crystal & space group & method & shear elastic modulus [GPa] & Young's modulus [GPa] \\
\hline
alpha-Sr3(PO4)2 & R-3m & r2SCAN & 49 & 127 \\